compound & space group & functional & result \\
\hline
double perovskite Ba2LuSbO6 & - & r2SCANh & net magnetic moment per formula unit 0.00 μB \\
BaPb2F6 (barium lead fluoride) & #159 & HSEsol & net moment per formula unit 0.00 μB \\
TiNb2V2O6 (titanium niobium vanadium oxide) & #63 & r2SCAN+U & net moment per formula unit 0.00 μB \\
NaNpGeO6 & P312 & r2SCAN & total magnetic moment per formula unit 0.00 μB \\